Task: estimate the r²SCAN with spin–orbit coupling result for holes in Ba2ZrTiO6 (space group Fm-3m).
Answer: Seebeck coefficient at 900 K (doping 1e+18 per cm³) 854 μV/K, Seebeck coefficient at 900 K (doping 1e+19 per cm³) 656 μV/K, Seebeck coefficient at 900 K (doping 1e+20 per cm³) 457 μV/K and Seebeck coefficient at 900 K (doping 1e+21 per cm³) 259 μV/K

Q: What does DFT (r2SCAN) give for BaPd3P2 (space group C2/m)?
A: The unscreened plasma energy of free electrons is 3.30 eV, the least unscreened plasma energy over polarisations is 2.07 eV, the lowest plasmon is 12.58 eV, the plasmonic quality −ε1/ε2 at 633 nm is 0.42, the sunlight absorbed by an opaque piece is 44 % and the daylight through a 10 nm film is 45 %.

Q: What does hybrid DFT (HSE06) give for MgYCu4 (space group #216)?
A: The lowest optical phonon at the zone centre (negative if imaginary) is 116.7 cm⁻¹.

Task: estimate the hybrid DFT (HSE06) result for MoRh6Ga (space group #123).
Answer: formation energy -0.44 eV/atom